Computed values

La2AuAgSi2 [P-6m2] was studied in DFT (r2SCAN), where its cell volume equals 141.0 Å³ and its number of atoms in the cell equals 6.
Within hybrid DFT (HSE06), monoclinic Au₂HgSSe₃Si [Cm] is found to have a cell volume V (16 atoms) of 417.1 Å³.
Within Stillinger-Weber (force field), trigonal Cd₆S₃SeTe₂ [P3m1] is found to have a volume of the conventional unit cell of 337.2 Å³ and a number of formula units Z of 1.
RbCo2TaS4 [Cm] was studied in r2SCAN+rVV10, where its cell volume equals 432.8 Å³ and its number of atoms in the cell equals 16.
Within GFN1-xTB (tight binding), monoclinic gallium scandium oxide Ga₃ScO₆ [Cm] is found to have a cell volume (Z = 2) of 215.3 Å³.
Within DFT (PBEsol), NiPtAu8 [P4/m] is found to have a conventional cell volume (10 atoms) of 161.4 Å³.
NbRuCo [Imma] was studied in DFT (PBEsol), where its unit cell volume (Z = 4) equals 164.6 Å³ and its volume per atom equals 13.72 Å³.
CaSc3AsSe3 [Pm-3m] was studied in DFT (PBEsol), where its unit cell volume equals 166.0 Å³ and its number of formula units Z equals 1.